Simulation summary

According to r2SCAN, rhombohedral RbRhSe2 (space group #166) has a unit cell volume (hexagonal axes) of 289.4 Å³ and a number of formula units Z of 3.
At the PBEsol level, tetragonal Sc3In2N5 (space group #139) shows a unit cell volume of 235.3 Å³ and a number of formula units Z of 2.
According to r2SCAN, tetragonal LuCoZnGa4 (space group #123) has a unit cell volume of 113.3 Å³ and a number of formula units Z of 1.
At the r2SCAN level, Nb2CO7 (space group Amm2) shows a unit cell volume (Z = 2) of 277.0 Å³ and a volume per atom of 13.85 Å³.
At the PBE level, orthorhombic CsOH (cesium hydroxide) (space group #36) shows a unit cell volume of 238.3 Å³ and a number of atoms in the cell of 12.
At the MACE-MPA-0 (machine-learned potential) level, rhombohedral ordered PbZr0.5Ti0.5O3 (space group #160) shows a unit cell volume (hexagonal axes) of 421.7 Å³ and a number of atoms in the cell of 30.
At the r2SCAN level, trigonal LiCaAlF6 (LiCAF) (space group #149) shows a unit cell volume of 103.9 Å³ and a number of formula units Z of 1.
According to MACE-MPA-0 (machine-learned potential), GeSiO4 (space group Pmn21) has a unit cell volume of 106.6 Å³ and a number of atoms in the cell of 12.
At the r2SCAN level, Ba2Au7Sb (space group P-4m2) shows a unit cell volume of 247.9 Å³, a number of atoms in the cell of 10 and a volume per atom of 24.79 Å³.
At the r2SCAN level, orthorhombic MoRu5 (space group #65) shows a unit cell volume of 167.2 Å³ and a number of formula units Z of 2.
According to r²SCAN+rVV10, monoclinic ordered GeSb2Se0.5Te3.5 (space group #8) has a unit cell volume of 854.8 Å³ and a number of atoms in the cell of 28.
At the PBEsol level, MnFe (space group Pmmn) shows a unit cell volume of 40.18 Å³, a number of atoms in the cell of 4 and a volume per atom of 10.04 Å³.